Computed values

r2SCAN gives BaTeF6 in Fdd2, no. 43 a piezoelectric d coefficient for hydrostatic loading of 15.2 pC/N, a minimum principal strain per unit electric field along the polar axis of -1.9 pC/N, a maximum shear piezoelectric coefficient of 15.8 pC/N and a maximum thickness-shear electromechanical coupling coefficient k² of 5.7 %.

r2SCAN gives NaLiNb2O6 in Pc, no. 7 a piezoelectric d coefficient for hydrostatic loading of 16.0 pC/N, a maximum shear piezoelectric coefficient of 138.2 pC/N and a maximum thickness-shear electromechanical coupling coefficient k² of 64.1 %.

r2SCAN predicts that Sm3WO6(BO3) in P63 has a piezoelectric d coefficient for hydrostatic loading of 3.2 pC/N, a minimum principal strain per unit electric field along the polar axis of 0.8 pC/N, a maximum shear piezoelectric coefficient of 9.1 pC/N and a maximum thickness-shear electromechanical coupling coefficient k² of 3.8 %.

r2SCAN gives CaZrO3 (calcium zirconium oxide) in R3c, no. 161 a piezoelectric d coefficient for hydrostatic loading of 6.3 pC/N, a minimum principal strain per unit electric field along the polar axis of -2.8 pC/N, a maximum shear piezoelectric coefficient of 16.7 pC/N and a maximum thickness-shear electromechanical coupling coefficient k² of 9.5 %.

r2SCAN gives SrMgTaN3 in Cc, no. 9 a piezoelectric d coefficient for hydrostatic loading of 0.5 pC/N, a maximum shear piezoelectric coefficient of 10.0 pC/N and a maximum thickness-shear electromechanical coupling coefficient k² of 4.1 %.

r2SCAN+rVV10 gives wurtzite magnesium sulphide a piezoelectric d coefficient for hydrostatic loading of 1.3 pC/N, a minimum principal strain per unit electric field along the polar axis of -6.2 pC/N, a maximum shear piezoelectric coefficient of 17.6 pC/N and a maximum thickness-shear electromechanical coupling coefficient k² of 10.9 %.

r2SCAN predicts that tetragonal PTO has a piezoelectric d coefficient for hydrostatic loading of 72.2 pC/N, a minimum principal strain per unit electric field along the polar axis of -16.6 pC/N, a maximum shear piezoelectric coefficient of 86.4 pC/N and a maximum thickness-shear electromechanical coupling coefficient k² of 29.4 %.

r2SCAN predicts that Ba5O4(O2) in Cm, no. 8 has a piezoelectric d coefficient for hydrostatic loading of 16.0 pC/N, a maximum shear piezoelectric coefficient of 50.4 pC/N and a maximum thickness-shear electromechanical coupling coefficient k² of 17.2 %.